Simulation summary

Al8 Ni1 Pd7 (No. 146); r²SCAN; unit-cell volume (hexagonal axes, Z = 3): 677.6 Å³
Ge2 Se1 Te1 (No. 166); GGA-PBE; unit-cell volume (hexagonal axes): 296.7 Å³; number of atoms in the cell: 12; volume per atom: 24.72 Å³
Cr2GeC MAX phase (P63/mmc); rVV10; unit-cell volume: 92.16 Å³; number of formula units Z: 2
Mo1 O6 W1 (No. 103); r²SCAN; unit-cell volume: 217.0 Å³; number of atoms in the cell: 16; volume per atom: 13.56 Å³
Ba1 S4 Sc2 (No. 63); r²SCAN+rVV10; unit-cell volume: 632.0 Å³; number of atoms in the cell: 28
Al2 C1 O1 (No. 166); AM05; unit-cell volume (hexagonal axes, Z = 6): 240.0 Å³
Au4 Ba1 La1 (No. 119); r²SCAN; unit-cell volume: 323.6 Å³; number of formula units Z: 2; volume per atom: 26.97 Å³
Ga1 Li1 O2 (No. 156); SevenNet-l3i5 (machine-learned potential); unit-cell volume (4 atoms): 44.57 Å³; volume per atom: 11.14 Å³
TlZrS2Cl (P21/m); GGA-PBEsol; unit-cell volume (10 atoms): 257.0 Å³
In3 Sb1 Se2 (No. 69); HSE; unit-cell volume (Z = 4): 626.0 Å³
Cu3 Ge1 Mg4 (No. 12); PET-OMat-S (machine-learned potential); unit-cell volume: 262.1 Å³; number of formula units Z: 2
K2AgSb (Cmcm); HSE; unit-cell volume: 559.8 Å³; number of atoms in the cell: 16
Ba1 Cd3 Pb2 Sr2 Te8 (No. 12); SevenNet-l3i5 (machine-learned potential); unit-cell volume: 1110 Å³; number of formula units Z: 2
Co1 Pt2 Sc3 (No. 123); PET-OMat-S (machine-learned potential); unit-cell volume: 103.0 Å³; number of atoms in the cell: 6; volume per atom: 17.17 Å³
TlMgCl3 (Pm-3m); r²SCAN+rVV10; unit-cell volume (5 atoms): 120.5 Å³
Ag1 As1 P2 S6 (No. 7); r²SCAN; unit-cell volume (Z = 2): 475.4 Å³; volume per atom: 23.77 Å³
C3 Nb2 V2 (No. 160); GGA-PBEsol; unit-cell volume (hexagonal axes): 229.5 Å³; number of formula units Z: 3; volume per atom: 10.93 Å³
Au2ZnSiTe4 (I-4); GGA-PBEsol; unit-cell volume: 457.2 Å³; number of formula units Z: 2
wurtzite AlP (P63mc); MACE-MPA-0+D3(BJ) (machine-learned potential); unit-cell volume (Z = 2): 80.94 Å³
YOs2Si2 (I4/mmm); LDA; unit-cell volume: 160.8 Å³; number of atoms in the cell: 10; volume per atom: 16.08 Å³
Pt4Te3Se (R3m); r²SCAN+D4; unit-cell volume (hexagonal axes, 24 atoms): 532.8 Å³; volume per atom: 22.20 Å³
O1 S5 Sr1 Ta2 (No. 8); SevenNet-l3i5 (machine-learned potential); unit-cell volume (Z = 2): 409.2 Å³
Se3 Te2 Zn5 (No. 12); PET-OMAD-S (machine-learned potential); unit-cell volume (20 atoms): 403.7 Å³
Ir1 Ru3 Si4 (No. 6); PET-OMat-S (machine-learned potential); unit-cell volume: 109.9 Å³; number of atoms in the cell: 8